{"compound": "Ag₂MgSnS₄", "space_group": "I-42m", "method": "PBEsol", "volume of the conventional unit cell (Z = 2) [Å³]": 372.2}
{"compound": "TiMo", "space_group": "Pm-3m", "method": "PBEsol", "unit cell volume [Å³]": 30.58, "number of atoms in the cell": 2}